Simulation summary

We ran sX-LDA on AlGa2B2N5 in R3m (under an applied pressure of 9 GPa) and found that its calculated band-gap energy is 3.7 eV. We ran HSE06 hybrid DFT on paramontroseite VO2 in Pnma (remark: doubtful) and found that its calculated band-gap energy is 0.8 eV. Experiment gives VO2 (monoclinic M1, P21/c) an optical gap of 0.6 eV (insulating phase). When RbCuTeBr6 in C2 is calculated with HSE06 hybrid DFT, the calculated band-gap energy is 2.3 eV. When Y3MgZn8 in R3m is calculated with r2SCAN meta-GGA, the calculated band-gap energy is 0.0 eV. When Ru2TiO7 in P42/mmc is calculated with r2SCAN+rVV10, the calculated band-gap energy is 0.2 eV. When NiBa2AsN in P4/mmm is calculated with HSE06 hybrid DFT, the calculated band-gap energy is 0.0 eV. When Ga2AgCuSe4 in Aem2 is calculated with HSE06 hybrid DFT (remark: doubtful), the calculated band-gap energy is 0.4 eV. When ZnPdYLa in F-43m is calculated with HSE06 hybrid DFT, the calculated band-gap energy is 0.0 eV. When PaCo2O6 in P-31m is calculated with HSE06 hybrid DFT, the calculated band-gap energy is 2.2 eV. We ran r2SCAN meta-GGA on CoNiAl2 in Amm2 and found that its calculated band-gap energy is 0.0 eV. We ran RS-DDH on HfPoSe4 in P2/m and found that its calculated band-gap energy is 1.6 eV. When C32H32N2O4S4 in P-1 is calculated with HSE06 hybrid DFT, the calculated band-gap energy is 1.8 eV. We ran HSE06+D3 on beta-O and found that its calculated band-gap energy is 4.3 eV. We ran rev-vdW-DF2 on AlIn3As2Sb2 in P3m1 and found that its calculated band-gap energy is 0.0 eV. When the (100) surface plane of Al2Ga4AsSb5 in C2 (film thickness 6.4 Å) is calculated with HSE06 hybrid DFT, the calculated band-gap energy is 0.6 eV. We ran HSE06 hybrid DFT on Sr2ScNbO6 in C2/m and found that its calculated band-gap energy is 4.5 eV. When Cu3AgNb4O12 in P1 (at 2.5 GPa) is calculated with DD-RSH-CAM, the calculated band-gap energy is 2.4 eV. When Pd5Ti3 in P4/mmm (under an applied pressure of 15 GPa) is calculated with HSE06 hybrid DFT, the calculated band-gap energy is 0.0 eV. When PtK2As2 in Cmcm is calculated with HSE06 hybrid DFT, the calculated band-gap energy is 0.9 eV. When Mg3Cd2HgSe6 in P3m1 (at 8 GPa) is calculated with ωB97X, the calculated band-gap energy is 6.3 eV. When FeGeO6H6 in P1 is calculated with r2SCANh, the calculated band-gap energy is 2.6 eV. When LaBa2GeS5 in Cmc21 is calculated with HSE06 hybrid DFT, the calculated band-gap energy is 0.0 eV. We ran HSE06 hybrid DFT on Na2NiH4 in I4/mmm and found that its calculated band-gap energy is 2.8 eV. When Ni15O28 in P-1 is calculated with HSE06 hybrid DFT, the calculated band-gap energy is 2.0 eV.